compound  symmetry  functional  result
SbPO2F4  C2  r²SCAN+D4  unit-cell volume 243.4 Å³; number of atoms in the cell 16
3R graphite (C)  -  r²SCAN+rVV10  unit cell volume (hexagonal axes) 52.29 Å³; number of atoms in the cell 6
YNi2Ge  P63/mmc  PET-OMat-S (machine-learned potential)  volume of the unit cell (Z = 2) 130.0 Å³
Sr4As2ClBr  Imma  HSE06  cell volume (32 atoms) 1021 Å³
PtAuSn2  P-3m1  PBE  unit-cell volume 88.84 Å³; number of atoms in the cell 4; volume per atom 22.21 Å³
HfNb3AuIn  P1  r2SCAN  cell volume 226.5 Å³; number of formula units Z 2
Co2MoSi3  R3m  PBEsol  conventional cell volume (hexagonal axes) 237.6 Å³; number of atoms in the cell 18; volume per atom 13.20 Å³
Ti  Fm-3m  r2SCAN  cell volume 69.46 Å³; number of atoms in the cell 4
C5H4OS2  P-1  r²SCAN+D4  conventional cell volume (Z = 2) 299.3 Å³; volume per atom 12.47 Å³
Cr3WB4  Pc  r2SCAN  cell volume 141.2 Å³; number of atoms in the cell 16; volume per atom 8.826 Å³
IrVO3  P4/nmm  r²SCAN+U  volume of the conventional unit cell 129.6 Å³; number of formula units Z 2
1T-TiSe2  P-3m1  LDA  cell volume (Z = 1) 60.33 Å³
AlB2  P6/mmm  PET-MAD-S 1.6 (machine-learned potential)  conventional cell volume 25.10 Å³; number of atoms in the cell 3; volume per atom 8.365 Å³
pyrochlore Bi2Ru2O7  -  r2SCAN  volume of the conventional unit cell 1104 Å³; number of formula units Z 8; volume per atom 12.54 Å³
NbNi9Ga2  P4/mmm  r2SCAN  volume of the unit cell (12 atoms) 136.4 Å³; volume per atom 11.37 Å³
La3Ga  P63/mmc  PBE  unit cell volume (8 atoms) 241.8 Å³; volume per atom 30.22 Å³
K3Na2TiF9  P-3m1  r2SCAN  volume of the conventional unit cell 228.3 Å³; number of formula units Z 1
ScTaO4  P-4m2  optB88-vdW  volume of the unit cell (6 atoms) 63.60 Å³
Cd2SSe  R3m  PET-OMAD-S (machine-learned potential)  conventional cell volume (hexagonal axes) 316.6 Å³; number of formula units Z 3
Y12Ni5Pd2  Imm2  r2SCAN  conventional cell volume (38 atoms) 906.3 Å³; volume per atom 23.85 Å³
InF  Fm-3m  PET-MAD-S 1.6 (machine-learned potential)  unit cell volume (Z = 4) 165.6 Å³
KTiO2  R-3m  r2SCAN  unit cell volume (hexagonal axes) 150.8 Å³; number of atoms in the cell 12; volume per atom 12.57 Å³
Fe4Pt5Ni7  P-4m2  MACE-MPA-0 (machine-learned potential)  conventional cell volume (Z = 1) 206.0 Å³
zincblende InAs  F-43m  revTPSS  unit cell volume 229.2 Å³; number of formula units Z 4